Computed values

r2SCAN+rVV10 with HSE06 band edges predicts that an InGaP2(112) [zincblende (110)]/Ge(110) stack, lattice match 2 has a valence band offset E_v(InGaP2) − E_v(Ge) of -0.943 eV and a conduction band offset E_c(InGaP2) − E_c(Ge) of 0.166 eV. r2SCAN gives BaNbF6 (R-3m) a μ_0M_s of 0.061 T. r2SCAN with HSE06 band edges gives a S vacancy defect (Vac_S) in AgZnGaS3 (Cm) (under growth conditions most conducive to the defect, on the 2a site at (0.5, 0, 0.7)) (remark: further charges may be stable) a formation energy ΔE_f with the Fermi level at the center of the bandgap of 1.45 eV. r2SCAN gives BaLaAg2O4 (P4/mmm) a shear modulus G of 39 GPa and a modulus of elasticity of 104 GPa. r2SCAN gives Y12Ni6Si (Im-3) an incompressibility of 61 GPa. r2SCAN predicts that Hf4Cr2In5 (P2/m) has a volume of 20.9 Å^3/atom. r2SCAN with HSE06 band edges gives Li in an interstitial position (Li_i) in δ-UO3 (remark: The perfect crystal gains by a distortion that a defect or a carrier set off in another calculation, so it is probably unstable at 0 K, and these numbers are for the undistorted form) a number of singly occupied orbitals in the +1 charge state of 0.00 and a number of singly occupied orbitals in the 0 charge state of 1. r2SCAN+rVV10 predicts that Tl2PbPo2 (R-3m) has an E_form of -0.27 eV per atom. r2SCAN+rVV10 predicts that C12H13Br2N3Pd (P-1) has a volume of 10.8 Å^3/atom. r2SCAN predicts that Fe12Al3Ga (Imm2) (ferromagnetic) has a density of states within about 0.4 eV of the Fermi energy of 0.552 states/eV per atom, a spin polarisation in the vicinity of the Fermi level of -42.76 % and a maximum local spin moment of 2.473 μ_B. r2SCAN+rVV10 predicts that Cu2CrS4 (P-42m) has a volume of 19.8 Å^3/atom. SCAN+rVV10 predicts that SrMg2H6 (P-31m) has an E_form of -0.41 eV per atom. r2SCAN with HSE06 band edges predicts that VP on c-BN(001) (remark: this method failed its lab check) has an electron Schottky barrier of 2.58 eV and a hole Schottky barrier of 3.20 eV. mBEEF predicts that CuAgAl2Te4 (I-4) has an E_form of -0.46 eV per atom. r2SCAN gives CrFePd4 (P4/mmm) a main component V_zz of the EFG tensor at Cr of 0.31 ×10²¹ V/m², a Cr quadrupolar asymmetry parameter η_Q of 0.00, an abs(C_Q) for Cr of 1.13 MHz, a highest zero-field quadrupole resonance frequency of the Cr nuclei of 0.564 MHz, a main component V_zz of the EFG tensor at Fe of 2.90 ×10²¹ V/m² and a Fe quadrupolar asymmetry parameter η_Q of 0.13. r2SCAN+U gives beta-NiUO4 a magnetic moment of 0.00 Bohr magnetons per atom. r2SCAN predicts that Sc2Pt2In3Ge (Cm) has a N(E_F) including spin-orbit coupling of 0.24 per eV per atom. r2SCAN shifted to the HSE06 gap gives K7SrLu2B15O30 (R32) a zero-frequency electronic refractive index of 1.54, an electronic dielectric constant of 2.38, a n(589 nm) of 1.55, a zero-frequency electronic birefringence Δn(0) of 0.004, a birefringence at 589 nm of 0.005 and an Abbe number of 73. r2SCAN predicts that SrGeF6 (Fm-3m) has a shear modulus G of 20.8 GPa, a modulus of elasticity of 55.4 GPa, a Poisson's ratio of 0.33, a mass density of 3.06 g/cm³, a bulk modulus of 55.4 GPa and a universal anisotropy index A^U of 9.8. r2SCAN+U+rVV10 shifted to the HSE06 gap gives Ti3SBr7 (P3m1) a calculated energy difference ΔE (absorption onset minus band gap) of 0.26 eV, a lowest photon energy with direct absorption coefficient α_dir ≥ 10 μm⁻¹ of 2.44 eV, an α at 589 nm (direct transitions only) of 0.00 per μm and an ideal solar cell efficiency for a 0.5 μm thick absorber with direct absorption only of 14.1 %. r2SCAN gives BaPt4As6(11-1) (C2/c) (outermost layer a half layer of Ba, subsurface As) a surface energy γ̄ (mean of top and bottom surfaces) of 1.31 J m⁻² and a mean direction-averaged surface stress (tensile positive) of 1.0 N/m. r2SCAN predicts that Ti5Se4 (I4/m) (under 2.5 GPa) has a volume of 17.7 Å^3/atom. r2SCAN gives hole self-trapping in cubic KY3F10 a stabilisation energy of the self-trapped state of 1.94 eV, an energy level above the valence band maximum of 4.59 eV and a lattice deformation energy of 2.65 eV. r2SCAN predicts that an As vacancy defect paired with Si on the In site (Vac_As–Si_In) in CuAu-type InGaAs2 (alloy with ordered site occupancy) (remark: the host may rearrange around Si_In–v_As(0)) has a metastable (+/0) thermodynamic transition level above the valence band edge of 0.13 eV. r2SCAN predicts that the (110) surface of Sr4MnTi3O12 (Im-3m) has a surface formation energy of 1.38 J m⁻². r2SCAN+rVV10 gives 4H-NbSe2 an E_form of -1.01 eV per atom. r2SCAN+rVV10 predicts that Ba4AsI2Cl (P2/m) has a L* value of 40, a CIELAB a* (+ red, − green) of -16, a b* of -10 and a CIE 1976 a,b chroma of 18. r2SCAN+U predicts that dioptase (CuSiO3·H2O) has an E_form of -1.78 eV per atom. In the lab, it shows a formation enthalpy of -324.8 kcal/mol for CuSiO3(H2O) (dioptase). r2SCAN predicts that LaLuH4 (P4/nmm) (superlattice with 2/2 periodicity) has a mass density of 6.989 g/cm³, a mean nearest-neighbor separation of 2.269 Å, an a of 3.710 Å, a lattice constant c of 10.97 Å, an average nearest-neighbor distance around La (CN = 8) of 2.413 Å and an average nearest-neighbor distance around Lu (CN = 8) of 2.209 Å. r2SCAN gives YbIrSb (Pnma) a volume of 21.0 Å^3/atom. r2SCAN predicts that YPt2CuSi2 (P-3m1) has an intensity reflection coefficient at 450 nm of 32 %, an intensity reflection coefficient at 550 nm of 54 %, an intensity reflection coefficient at 633 nm of 67 % and an intensity reflection coefficient at 650 nm of 68 %. SCAN predicts that AgNiGaAl (P4mm) has an E_form of -0.29 eV per atom.